Computed values

| formula | symmetry | method | cell volume V [Å³] | number of atoms in the cell | volume per atom [Å³] |
|---|---|---|---|---|---|
| Ag1 Li1 Se1 | P6_3/mmc, #194 | BEEF-vdW | 121.9 | 6 | 20.32 |